Simulation summary

formula  symmetry  theory  vibrational entropy (50 K) [J/(mol K)]  vibrational entropy (100 K) [J/(mol K)]  vibrational entropy (200 K) [J/(mol K)]  vibrational entropy (298 K) [J/(mol K)]  vibrational entropy (600 K) [J/(mol K)]  vibrational entropy (1000 K) [J/(mol K)]  observed
Be2SiO4  R-3  r2SCAN meta-GGA  0.7  7.0  32.2  63.0  148.4  227.5  standard entropy 15.4 cal/(mol K) (phenacite, 298 K)
U2Co3Ge  P63/mmc  r2SCAN meta-GGA  21.6  70.2  151.2  205.8  307.2  382.8  -